DFT results

SrSiF6 (R-3, No. 148) | G₀W₀@r²SCAN, before the exciton | theoretical fundamental gap from G0W0 without electron–hole interaction 12.78 eV
Sn3BaS4 (P2_1/m, No. 11) | G₀W₀@r²SCAN, before the exciton | theoretical fundamental gap from G0W0 without electron–hole interaction 1.76 eV
DyICl2 (C2/m, No. 12) | G₀W₀@r²SCAN, before the exciton (remark: 4f levels left out) | theoretical fundamental gap from G0W0 without electron–hole interaction 5.96 eV